Simulation summary

| Compound | Symmetry | Theory | ΔE$_f$ [eV per atom] |
|---|---|---|---|
| Co$_2$P$_2$Zr | I4/mmm | optPBE-vdW | -0.87 |
| MoCrRh4 | Amm2 | r2SCAN meta-GGA | -0.17 |